At the r²SCAN+U level, iron oxychloride [Pmn2$_1$, #31] shows a total spin moment of 0.00 μB/formula unit.

According to DFT-r2SCAN, Pd$_8$Co [I4/mmm, #139] has a total spin moment of 4.72 μB/formula unit.

According to DFT-r2SCAN, Ir$_6$CrTa [P4/mmm, #123] (remark: another spin order may be lower) has a total spin moment of 1.62 μB/formula unit.

According to r²SCAN+rVV10, Hg$_4$CsBrCl$_4$ [C2/m, #12] has a total spin moment of 0.00 μB/formula unit.

At the DFT-r2SCAN level, AuPt$_5$ [P4/mmm, #123] shows a total spin moment of 1.51 μB/formula unit.

At the r²SCAN+rVV10 level, RuNiK$_2$H$_6$ [Fm$\bar{3}$m, #225] shows a total spin moment of 0.00 μB/formula unit.

At the DFT-r2SCAN level, AuFeSb$_4$ [P2/m, #10] shows a total spin moment of 0.00 μB/formula unit.

At the LDA (VWN) level, DySH [P$\bar{6}$m2, #187] (remark: other calculations of this phase find no net moment) shows a total spin moment of 4.99 μB/formula unit.

At the optB86b-vdW level, C40 niobium disilicide [P6$_2$22, #180] shows a total spin moment of 0.00 μB/formula unit.

At the DFT-PBEsol level, Cu$_7$Co$_3$ [C2/m, #12] (remark: another spin order may be lower) shows a total spin moment of 4.35 μB/formula unit.

According to r²SCAN+rVV10, Rb2ZnFe2Te4 [Ibam] has a total spin moment of 0.00 μB/formula unit.

At the DFT-r2SCAN level, Cs2Zn3Se4 [Ibam] shows a total spin moment of 0.00 μB/formula unit.

According to r²SCAN+rVV10, Sn$_2$Be$_2$As$_3$P [C2, #5] has a total spin moment of 0.00 μB/formula unit.

At the r²SCAN+U level, pyrite-type nickel fluoride shows a total spin moment of 0.00 μB/formula unit.

At the r²SCANh level, Mg3Be7H20 [P21] shows a total spin moment of 0.00 μB/formula unit.

According to r²SCAN+U, Cr$_2$Y$_2$O$_7$ [I4$_1$/a, #88] has a total spin moment of 4.00 μB/formula unit.